Q: What does r2SCAN shifted to the HSE06 gap give for the lanthanum titanium sulfide La2TiS5 (space group Pnma, orthorhombic)?
A: The calculated absorption threshold measured from the band-gap energy is 0.14 eV, the threshold energy for direct absorption of 10 per micrometer is 2.30 eV, the coefficient of direct absorption for 589 nm light is 5.6 per μm and the limiting efficiency of a 0.5-micrometre-thick solar cell based on the direct absorption spectrum is 26.0 %.

Q: What does r2SCAN+rVV10 give for Sr4Se3S (space group P2/c, monoclinic)?
A: The heat of formation is -2.41 eV atom⁻¹.

Q: What does r2SCAN+rVV10 with HSE06 band edges give for a Sn self-interstitial in calcium tin arsenide Ca5Sn2As6 (space group Pbam, orthorhombic) (in the growth that favours it most)?
A: The formation energy ΔE_f with the Fermi level at the center of the bandgap is 2.58 eV.

Task: estimate the r²SCAN result for Mn2IrS4 (space group P4122).
Answer: root-mean-square displacement of Mn along one axis at 298 K 0.092 Å, root-mean-square displacement of Ir along one axis at 298 K 0.069 Å and root-mean-square displacement of S along one axis at 298 K 0.085 Å